Simulation summary

According to HSE06 + spin-orbit coupling, positive charge carriers (holes) in KAsF6 [R-3, No. 148] (remark: The holes are so heavy that they may hop rather than move in bands, which the calculation assumes) has a Seebeck coefficient (1e+18 cm⁻³ doping, 300 K) of 782 uV/K, a Seebeck coefficient (1e+19 cm⁻³ doping, 300 K) of 584 uV/K, a Seebeck coefficient (1e+20 cm⁻³ doping, 300 K) of 387 uV/K and a Seebeck coefficient (1e+21 cm⁻³ doping, 300 K) of 197 uV/K.
According to r²SCAN + spin-orbit coupling, electrons as charge carriers in BaSrTi2N4 (barium strontium titanium nitride) [P4mm, No. 99] (remark: The undoped crystal's own electrons and holes change the coefficient by 10 μV/K or more up to 10¹⁸ per cm³ at 900 K, and the second set's often at heavier doping and lower temperature too. Those values hang on the gap, and on giving electrons and holes the same relaxation time. r2SCAN usually makes a gap too narrow. HSE06 gives these bands a gap of 1.83 eV) has a Seebeck coefficient (1e+18 cm⁻³ doping, 300 K) of -459 uV/K, a Seebeck coefficient (1e+19 cm⁻³ doping, 300 K) of -261 uV/K and a Seebeck coefficient (1e+20 cm⁻³ doping, 300 K) of -77 uV/K.
According to r²SCAN + spin-orbit coupling, electrons as charge carriers in Sr2Cu2ZnO2S2 [I4/mmm, No. 139] has a Seebeck coefficient (1e+18 cm⁻³ doping, 300 K) of -307 uV/K, a Seebeck coefficient (1e+19 cm⁻³ doping, 300 K) of -131 uV/K and a Seebeck coefficient (1e+20 cm⁻³ doping, 300 K) of -35 uV/K.
According to HSE06 + spin-orbit coupling, electrons as charge carriers in Ag(C4H4N2)(NO2) [C2/c, No. 15] has a Seebeck coefficient (1e+18 cm⁻³ doping, 300 K) of -537 uV/K, a Seebeck coefficient (1e+19 cm⁻³ doping, 300 K) of -340 uV/K, a Seebeck coefficient (1e+20 cm⁻³ doping, 300 K) of -161 uV/K and a Seebeck coefficient (1e+21 cm⁻³ doping, 300 K) of -72 uV/K.
According to r²SCAN + spin-orbit coupling, electrons as charge carriers in Hg3BeSe4 (mercury beryllium selenide) [I-42m, No. 121] (remark: The undoped crystal's own electrons and holes change the coefficient by 10 μV/K or more up to 10¹⁸ per cm³ at 600 K and up to 10¹⁸ at 900 K, and the second set's often at heavier doping and lower temperature too. Those values hang on the gap, and on giving electrons and holes the same relaxation time. r2SCAN usually makes a gap too narrow. HSE06 gives these bands a gap of 0.71 eV) has a Seebeck coefficient (1e+18 cm⁻³ doping, 300 K) of -125 uV/K and a Seebeck coefficient (1e+19 cm⁻³ doping, 300 K) of -44 uV/K.
According to r²SCAN + spin-orbit coupling, electrons in KBPO4F [Cc] has a Seebeck coefficient (1e+18 cm⁻³ doping, 300 K) of -422 uV/K, a Seebeck coefficient (1e+19 cm⁻³ doping, 300 K) of -228 uV/K and a Seebeck coefficient (1e+20 cm⁻³ doping, 300 K) of -72 uV/K.
According to HSE06 + spin-orbit coupling, electrons in BeCdSn2As4 [I-42m] has a Seebeck coefficient (1e+18 cm⁻³ doping, 300 K) of -325 uV/K, a Seebeck coefficient (1e+19 cm⁻³ doping, 300 K) of -146 uV/K and a Seebeck coefficient (1e+20 cm⁻³ doping, 300 K) of -43 uV/K.
At the r²SCAN + spin-orbit coupling level, positive charge carriers (holes) in BaZn(SeO4)2 [R-3, No. 148] (remark: The holes are so heavy that they may hop rather than move in bands, which the calculation assumes) shows a Seebeck coefficient (1e+18 cm⁻³ doping, 300 K) of 807 uV/K, a Seebeck coefficient (1e+19 cm⁻³ doping, 300 K) of 608 uV/K, a Seebeck coefficient (1e+20 cm⁻³ doping, 300 K) of 410 uV/K and a Seebeck coefficient (1e+21 cm⁻³ doping, 300 K) of 214 uV/K.
At the r²SCAN + spin-orbit coupling level, holes in M'-LuTaO4 [P2/c] shows a Seebeck coefficient (1e+18 cm⁻³ doping, 300 K) of 644 uV/K, a Seebeck coefficient (1e+19 cm⁻³ doping, 300 K) of 447 uV/K, a Seebeck coefficient (1e+20 cm⁻³ doping, 300 K) of 261 uV/K and a Seebeck coefficient (1e+21 cm⁻³ doping, 300 K) of 127 uV/K.
According to HSE06 + spin-orbit coupling, electrons in Mg2Cd3Se5 [I-4m2] has a Seebeck coefficient (1e+18 cm⁻³ doping, 300 K) of -261 uV/K, a Seebeck coefficient (1e+19 cm⁻³ doping, 300 K) of -98 uV/K and a Seebeck coefficient (1e+20 cm⁻³ doping, 300 K) of -26 uV/K.
At the r²SCAN + spin-orbit coupling level, electrons as charge carriers in ZnTiTeO6 [P-31c, No. 163] shows a Seebeck coefficient (1e+18 cm⁻³ doping, 300 K) of -540 uV/K, a Seebeck coefficient (1e+19 cm⁻³ doping, 300 K) of -344 uV/K, a Seebeck coefficient (1e+20 cm⁻³ doping, 300 K) of -169 uV/K and a Seebeck coefficient (1e+21 cm⁻³ doping, 300 K) of -48 uV/K.
According to HSE06 + spin-orbit coupling, electrons as charge carriers in LaAgO2 (lanthanum silver oxide) [P6_3/mmc, No. 194] has a Seebeck coefficient (1e+18 cm⁻³ doping, 300 K) of -582 uV/K, a Seebeck coefficient (1e+19 cm⁻³ doping, 300 K) of -385 uV/K, a Seebeck coefficient (1e+20 cm⁻³ doping, 300 K) of -198 uV/K and a Seebeck coefficient (1e+21 cm⁻³ doping, 300 K) of -59 uV/K.
According to r²SCAN + spin-orbit coupling, positive charge carriers (holes) in CaB4O6F2 [P-1, No. 2] (remark: The holes are so heavy that they may hop rather than move in bands, which the calculation assumes) has a Seebeck coefficient (1e+18 cm⁻³ doping, 300 K) of 806 uV/K, a Seebeck coefficient (1e+19 cm⁻³ doping, 300 K) of 608 uV/K, a Seebeck coefficient (1e+20 cm⁻³ doping, 300 K) of 409 uV/K and a Seebeck coefficient (1e+21 cm⁻³ doping, 300 K) of 208 uV/K.
At the r²SCAN + spin-orbit coupling level, electrons as charge carriers in YIr4B4 (yttrium iridium boride) [P4_2/n, No. 86] (remark: The undoped crystal's own electrons and holes change the coefficient by 10 μV/K or more up to 10²¹ per cm³ at 300 K, up to 10²¹ at 600 K and up to 10²¹ at 900 K, and the second set's often at heavier doping and lower temperature too. Those values, of which some even have their sign reversed, hang on the overlap, and on giving electrons and holes the same relaxation time. r2SCAN can close a real gap. HSE06 gives these bands no gap) shows a Seebeck coefficient (1e+18 cm⁻³ doping, 300 K) of 9 uV/K, a Seebeck coefficient (1e+19 cm⁻³ doping, 300 K) of 9 uV/K, a Seebeck coefficient (1e+20 cm⁻³ doping, 300 K) of 10 uV/K and a Seebeck coefficient (1e+21 cm⁻³ doping, 300 K) of 10 uV/K.
At the HSE06 + spin-orbit coupling level, positive charge carriers (holes) in Ag2HgSI2 [Cmc2_1, No. 36] shows a Seebeck coefficient (1e+18 cm⁻³ doping, 300 K) of 562 uV/K, a Seebeck coefficient (1e+19 cm⁻³ doping, 300 K) of 366 uV/K, a Seebeck coefficient (1e+20 cm⁻³ doping, 300 K) of 183 uV/K and a Seebeck coefficient (1e+21 cm⁻³ doping, 300 K) of 65 uV/K.
According to HSE06 + spin-orbit coupling, positive charge carriers (holes) in RbSr(CO3)F [P-6m2, No. 187] has a Seebeck coefficient (1e+18 cm⁻³ doping, 300 K) of 662 uV/K, a Seebeck coefficient (1e+19 cm⁻³ doping, 300 K) of 464 uV/K, a Seebeck coefficient (1e+20 cm⁻³ doping, 300 K) of 265 uV/K and a Seebeck coefficient (1e+21 cm⁻³ doping, 300 K) of 79 uV/K.
At the r²SCAN + spin-orbit coupling level, holes in RbPbPS4 [P212121] shows a Seebeck coefficient (1e+18 cm⁻³ doping, 300 K) of 717 uV/K, a Seebeck coefficient (1e+19 cm⁻³ doping, 300 K) of 519 uV/K, a Seebeck coefficient (1e+20 cm⁻³ doping, 300 K) of 322 uV/K and a Seebeck coefficient (1e+21 cm⁻³ doping, 300 K) of 135 uV/K.
According to r²SCAN + spin-orbit coupling, electrons as charge carriers in Cd2Zn2Te3Se [C2, No. 5] has a Seebeck coefficient (1e+18 cm⁻³ doping, 300 K) of -209 uV/K and a Seebeck coefficient (1e+19 cm⁻³ doping, 300 K) of -70 uV/K.
According to r²SCAN + spin-orbit coupling, electrons as charge carriers in Li16Ta2ON8 [R-3, No. 148] has a Seebeck coefficient (1e+18 cm⁻³ doping, 300 K) of -567 uV/K, a Seebeck coefficient (1e+19 cm⁻³ doping, 300 K) of -369 uV/K, a Seebeck coefficient (1e+20 cm⁻³ doping, 300 K) of -182 uV/K and a Seebeck coefficient (1e+21 cm⁻³ doping, 300 K) of -52 uV/K.
At the HSE06 + spin-orbit coupling level, electrons as charge carriers in β-HgS shows a Seebeck coefficient (1e+18 cm⁻³ doping, 300 K) of -129 uV/K and a Seebeck coefficient (1e+19 cm⁻³ doping, 300 K) of -44 uV/K.
At the HSE06 + spin-orbit coupling level, electrons as charge carriers in SrLaTa2O3N3 [P1, No. 1] shows a Seebeck coefficient (1e+18 cm⁻³ doping, 300 K) of -468 uV/K, a Seebeck coefficient (1e+19 cm⁻³ doping, 300 K) of -274 uV/K, a Seebeck coefficient (1e+20 cm⁻³ doping, 300 K) of -112 uV/K and a Seebeck coefficient (1e+21 cm⁻³ doping, 300 K) of -37 uV/K.
According to r²SCAN + spin-orbit coupling, electrons in Ba3W2O9 [R-3c] (remark: The electrons are so heavy that they may hop rather than move in bands, which the calculation assumes) has a Seebeck coefficient (1e+18 cm⁻³ doping, 300 K) of -731 uV/K, a Seebeck coefficient (1e+19 cm⁻³ doping, 300 K) of -532 uV/K, a Seebeck coefficient (1e+20 cm⁻³ doping, 300 K) of -334 uV/K and a Seebeck coefficient (1e+21 cm⁻³ doping, 300 K) of -132 uV/K.
At the HSE06 + spin-orbit coupling level, electrons in ZrSe2 [P63mc] shows a Seebeck coefficient (1e+18 cm⁻³ doping, 300 K) of -656 uV/K, a Seebeck coefficient (1e+19 cm⁻³ doping, 300 K) of -457 uV/K, a Seebeck coefficient (1e+20 cm⁻³ doping, 300 K) of -262 uV/K and a Seebeck coefficient (1e+21 cm⁻³ doping, 300 K) of -81 uV/K.
At the HSE06 + spin-orbit coupling level, electrons in InAsF6 [R-3] shows a Seebeck coefficient (1e+18 cm⁻³ doping, 300 K) of -556 uV/K, a Seebeck coefficient (1e+19 cm⁻³ doping, 300 K) of -360 uV/K, a Seebeck coefficient (1e+20 cm⁻³ doping, 300 K) of -174 uV/K and a Seebeck coefficient (1e+21 cm⁻³ doping, 300 K) of -51 uV/K.
According to r²SCAN + spin-orbit coupling, positive charge carriers (holes) in SrLaAlS4 (strontium lanthanum aluminum sulfide) [P2_1/m, No. 11] has a Seebeck coefficient (1e+18 cm⁻³ doping, 300 K) of 558 uV/K, a Seebeck coefficient (1e+19 cm⁻³ doping, 300 K) of 361 uV/K, a Seebeck coefficient (1e+20 cm⁻³ doping, 300 K) of 176 uV/K and a Seebeck coefficient (1e+21 cm⁻³ doping, 300 K) of 33 uV/K.
According to HSE06 + spin-orbit coupling, electrons in NaBC6H3F5 [P21] has a Seebeck coefficient (1e+18 cm⁻³ doping, 300 K) of -444 uV/K, a Seebeck coefficient (1e+19 cm⁻³ doping, 300 K) of -251 uV/K and a Seebeck coefficient (1e+20 cm⁻³ doping, 300 K) of -90 uV/K.
At the HSE06 + spin-orbit coupling level, electrons in Mg5ZnO6 [C2/m] shows a Seebeck coefficient (1e+18 cm⁻³ doping, 300 K) of -357 uV/K, a Seebeck coefficient (1e+19 cm⁻³ doping, 300 K) of -171 uV/K and a Seebeck coefficient (1e+20 cm⁻³ doping, 300 K) of -49 uV/K.
At the HSE06 + spin-orbit coupling level, electrons as charge carriers in Ag3Sc3ZrS8 (silver scandium zirconium sulfide) [R-3m, No. 166] shows a Seebeck coefficient (1e+18 cm⁻³ doping, 300 K) of -595 uV/K, a Seebeck coefficient (1e+19 cm⁻³ doping, 300 K) of -399 uV/K, a Seebeck coefficient (1e+20 cm⁻³ doping, 300 K) of -220 uV/K and a Seebeck coefficient (1e+21 cm⁻³ doping, 300 K) of -104 uV/K.
At the r²SCAN + spin-orbit coupling level, positive charge carriers (holes) in Sr-In compound SrIn2 [P6_3/mmc, No. 194] (remark: The undoped crystal's own electrons and holes change the coefficient by 10 μV/K or more up to 10²⁰ per cm³ at 300 K, up to 10²⁰ at 600 K and up to 10²⁰ at 900 K, and the second set's often at heavier doping and lower temperature too. Those values, of which some even have their sign reversed, hang on the overlap, and on giving electrons and holes the same relaxation time. r2SCAN can close a real gap. HSE06 gives these bands no gap) shows a Seebeck coefficient (1e+18 cm⁻³ doping, 300 K) of -21 uV/K, a Seebeck coefficient (1e+19 cm⁻³ doping, 300 K) of -21 uV/K, a Seebeck coefficient (1e+20 cm⁻³ doping, 300 K) of -20 uV/K and a Seebeck coefficient (1e+21 cm⁻³ doping, 300 K) of 17 uV/K.
According to r²SCAN + spin-orbit coupling, electrons in rhombohedral BiI3 [R-3] has a Seebeck coefficient (1e+18 cm⁻³ doping, 300 K) of -527 uV/K, a Seebeck coefficient (1e+19 cm⁻³ doping, 300 K) of -330 uV/K, a Seebeck coefficient (1e+20 cm⁻³ doping, 300 K) of -149 uV/K and a Seebeck coefficient (1e+21 cm⁻³ doping, 300 K) of -30 uV/K.
At the r²SCAN + spin-orbit coupling level, electrons as charge carriers in LiBeP (lithium beryllium phosphide) [P4/nmm, No. 129] shows a Seebeck coefficient (1e+18 cm⁻³ doping, 300 K) of -384 uV/K, a Seebeck coefficient (1e+19 cm⁻³ doping, 300 K) of -195 uV/K, a Seebeck coefficient (1e+20 cm⁻³ doping, 300 K) of -59 uV/K and a Seebeck coefficient (1e+21 cm⁻³ doping, 300 K) of -58 uV/K.
According to HSE06 + spin-orbit coupling, holes in anti-Ruddlesden-Popper Ca4Sb2O [I4/mmm] has a Seebeck coefficient (1e+18 cm⁻³ doping, 300 K) of 424 uV/K, a Seebeck coefficient (1e+19 cm⁻³ doping, 300 K) of 232 uV/K, a Seebeck coefficient (1e+20 cm⁻³ doping, 300 K) of 82 uV/K and a Seebeck coefficient (1e+21 cm⁻³ doping, 300 K) of 21 uV/K.